First-principles data

UThC2 (space group I4_1/amd); r2SCAN; M_tot 0.00 μB per formula unit
Rh2Ru3Ti3Ge2 (space group P4/nmm); r2SCAN; M_tot 0.31 μB per formula unit